r2SCAN+rVV10 run on In7Bi3 (Cmmm) finished: E_hull = 64 meV per atom, cohesive energy = 2.58 eV per atom, density of states at the Fermi energy = 0.46 per eV per atom, band value of the electronic specific heat coefficient = 10.9 mJ/(mol K²), crystal density = 8.42 g cm⁻³, E_form (SOC) = 0.038 eV per atom
r2SCAN run on LaCu9Zn3 (C2/m) finished: E_hull = 52 meV per atom, cohesive energy = 3.43 eV per atom, density of states at the Fermi energy = 0.44 per eV per atom, band value of the electronic specific heat coefficient = 13.5 mJ/(mol K²), crystal density = 8.32 g cm⁻³
r2SCAN run on Ca2CuTaO6 (P21/m) finished: E_hull = 97 meV per atom, cohesive energy = 5.90 eV per atom, density of states at the Fermi energy = 0.05 per eV per atom, band value of the electronic specific heat coefficient = 1.3 mJ/(mol K²), crystal density = 5.88 g cm⁻³, E_form (SOC) = -2.596 eV per atom
r2SCAN+rVV10 run on FeNb3Se8S2 (Pm) finished: E_hull = 27 meV per atom, cohesive energy = 4.56 eV per atom, density of states at the Fermi energy = 0.30 per eV per atom, band value of the electronic specific heat coefficient = 9.9 mJ/(mol K²), crystal density = 5.73 g cm⁻³
r2SCAN run on Sr3Rh2Sn7 (Cmmm) finished: E_hull = 39 meV per atom, cohesive energy = 3.85 eV per atom, density of states at the Fermi energy = 0.51 per eV per atom, band value of the electronic specific heat coefficient = 14.5 mJ/(mol K²), crystal density = 6.77 g cm⁻³, E_form (SOC) = -0.591 eV per atom
r2SCAN+rVV10 run on Cu2NiTe3 (P21/m) finished: E_hull = 79 meV per atom, cohesive energy = 3.52 eV per atom, density of states at the Fermi energy = 0.65 per eV per atom, band value of the electronic specific heat coefficient = 9.24 mJ/(mol K²), crystal density = 7.33 g cm⁻³, E_form (SOC) = -0.074 eV per atom
r2SCAN run on PdCuAl3 (Cmc21) finished: E_hull = 106 meV per atom, cohesive energy = 4.17 eV per atom, density of states at the Fermi energy = 0.15 per eV per atom, band value of the electronic specific heat coefficient = 1.80 mJ/(mol K²), crystal density = 5.86 g cm⁻³
r2SCAN run on SrCaPd2As2 (P-3m1) finished: E_hull = 6 meV per atom, cohesive energy = 4.03 eV per atom, density of states at the Fermi energy = 0.68 per eV per atom, band value of the electronic specific heat coefficient = 9.60 mJ/(mol K²), crystal density = 6.02 g cm⁻³